Simulation summary

Task: estimate the r²SCAN result for tetragonal As1 Cu1 Ni1 in P4/nmm.
Answer: mean Bader charge on nickel atoms 0.07 e, mean Bader charge on copper atoms 0.28 e and mean Bader charge on arsenic atoms -0.34 e

Q: What does r²SCAN give for orthorhombic C4 N1 Zr5 in Immm?
A: The mean Bader charge on zirconium atoms is 2.02 e, the mean Bader charge on carbon atoms is -2.06 e and the mean Bader charge on nitrogen atoms is -1.87 e.